Calculated properties

Compound, Symmetry, System, Theory, Remark, Result
"silicon-carbon glass (66 at.% Si and 34 at.% C, ρ = 2.531 g/cm³)", -, -, r2SCAN+rVV10, a learned potential made the glass, harmonic cV at 500 K 0.940 kJ/(kg K); harmonic cV at 600 K 0.984 kJ/(kg K)
TaNi3, #223, -, DFT-PBEsol, -, heat of formation -0.30 eV/atom
4H-SiC, -, Sc-for-Si substitution complexed with a Be-for-Si substitution, hybrid DFT (HSE06), Be_Si–Sc_Si(+1) can rearrange into a lower defect; Be_Si–Sc_Si can rearrange into a lower defect, complex binding energy (energy released on pairing) for (Be_Si-Sc_Si)• formed from Be_Si× + Sc_Si× + h⁺ 1.39 eV
double perovskite Sr2CaWO6, #14, holes in the valence band, r2SCAN + spin-orbit coupling, "The holes are so heavy that they may hop rather than move in bands, which the calculation assumes", thermoelectric power at 600 K and a carrier density of 1e+18 cm⁻³ 867 μV/K; thermoelectric power at 600 K and a carrier density of 1e+19 cm⁻³ 668 μV/K; thermoelectric power at 600 K and a carrier density of 1e+20 cm⁻³ 470 μV/K; thermoelectric power at 600 K and a carrier density of 1e+21 cm⁻³ 272 μV/K
chalcopyrite MgGeAs2, -, "Ni-for-Ge substitution, 1 out of 8", DFT (LDA), doubtful: it includes the strain energy of another functional's geometry, substitution energy 1.74 eV
Li3Pb2PaS6, #12, -, DFT (r2SCAN), -, heat of formation -1.34 eV/atom
Ti3AgC, #221, -, DFT (r2SCAN), -, mean atomic volume 14.7 Å³ per atom
Sr2Pd6Si, #164, -, DFT (r2SCAN), -, mean atomic volume 18.7 Å³ per atom